Computed values

r2SCAN predicts that AlPt2Sr (space group R-3m, No. 166) has a DOS at the Fermi level (SOC included) of 0.43 per eV per atom.
r2SCAN predicts that Au3Mn2 (space group I4/mmm, No. 139) has a highest magnetic moment on any atom of 4.20 μB, a magnetization of 0.00 T, an unsigned degree of spin polarisation at E_F of 0.00 % and a magnetic energy difference ΔE = E_other − E_FM (lowest-energy other order) of -90.2 meV per magnetic atom.
r2SCAN gives CuPd4Ti (space group C2/m, No. 12) a magnitude of the Cu quadrupole coupling constant of 21.2 MHz and a Cu NQR frequency ν_NQR (highest line) of 10.8 MHz.
r2SCAN gives TiNb3 (space group Fm-3m) a 3d orbital population per Ti atom (occupied states) of 2.8, a centre of gravity of the occupied Ti 3d states with respect to the Fermi energy of -1.26 eV, a 4d orbital population per Nb atom (occupied states) of 4.3 and a centre of gravity of the occupied Nb 4d states with respect to the Fermi energy of -1.64 eV.